Computed values

Calculations on rock salt RbF (Fm-3m) with PBEsol yield a volume of the unit cell (Z = 4) of 176.3 Å³.